{"formula": "Pd₁₂GaBi₃", "sg": "P4/mmm, No. 123", "xc": "r2SCAN", "avg. Im ε_inter for λ from 800 to 2500 nm": 35}